Simulation summary

Formula, Symmetry, System, Method, E_vac − EF [eV]
tetragonal Fe2Pt3Ni, P4/mmm, "(110)-oriented surface, slab thickness = 7.6 Å", HSE06, 4.71
orthorhombic TiRuGe, Ima2, "(011)-oriented surface, Ti termination above 2 Ti", r²SCAN, 3.71
monoclinic Co3Ni7, C2/m, "(11-2)-oriented surface, Co3Ni7 termination above Co3Ni7", r²SCAN, 4.95
monoclinic Fe2CoNi, P2/m, (112)-oriented surface, r²SCAN, 4.78